Simulation summary

At the DFT-PBEsol level, Mo2N3Zr [P4/mmm] shows a cell volume V (12 atoms) of 126.1 Å³ and a volume per atom of 10.51 Å³. According to MACE-MPA-0 (machine-learned potential), Nb6MoRu [Pmmm] has a cell volume V of 138.1 Å³ and a number of formula units Z of 1. According to DFT (r2SCAN), Fe3Co4Al [P4/mmm] has a cell volume V (Z = 1) of 91.28 Å³. At the hybrid DFT (HSE06) level, As6C6Mn2Ru [P-31m] shows a cell volume V of 340.1 Å³, a number of atoms in the cell of 15 and a volume per atom of 22.67 Å³. According to rev-vdW-DF2, I3S2SbSn2 [Cmc21] has a cell volume V of 1022 Å³, a number of atoms in the cell of 32 and a volume per atom of 31.95 Å³. According to MACE-MPA-0 (machine-learned potential), C2Mn2Sc [Fddd] has a cell volume V of 426.0 Å³, a number of formula units Z of 8 and a volume per atom of 10.65 Å³. At the r2SCAN+rVV10 level, K5(CN2)2(N3) [I4/mmm] shows a cell volume V of 490.8 Å³ and a number of atoms in the cell of 28. According to DFT-PBEsol, AlAuSe2 [C2/c] has a cell volume V of 348.4 Å³, a number of formula units Z of 4 and a volume per atom of 21.77 Å³.